rhombohedral LiSbTe<sub>2</sub> (R-3m), temperature: 600, doping: 19; DFT (r2SCAN); theoretical E<sub>CBM</sub> − E<sub>VBM</sub> of the bands used (negative for an overlap) 0.96 eV